Simulation summary

With HSE06 hybrid DFT, we obtain for Cu3Pd2Hg [P-3m1] a unit cell volume (Z = 1) of 85.96 Å³.
Calculations on HfH2Se2 [C2/m] with r2SCAN meta-GGA yield a volume of the unit cell (Z = 2) of 234.8 Å³ and a volume per atom of 23.48 Å³.
Calculations on AgLaBaS2Se [Cmcm] with DFT (PBEsol) yield a unit-cell volume (Z = 4) of 637.1 Å³.
Calculations on BiZnTi [I4/mmm] with DFT (PBEsol) yield a cell volume of 237.5 Å³ and a number of atoms in the cell of 12.